Calculated properties

crystal; symmetry; functional; result; experiment
Mo2S3; P21/m; r²SCAN; "crystallographic density Dx 5.73 g/cm3; E_hull (compound itself excluded from the hull) 63 meV/atom; atomisation energy per atom 4.84 eV/atom; N(EF) 0.33 per eV per atom"; density = 5.91 g/cm³ (288 K)
Mg2FeF6; P42/mnm; r2SCAN+U; "E above hull 6 meV/atom; crystallographic density Dx 3.56 g/cm3"; -